First-principles data

formula, space group, functional, volume [Å³/atom]
LaAgTi₂O₆, Fm3̄m, r²SCAN, 11.7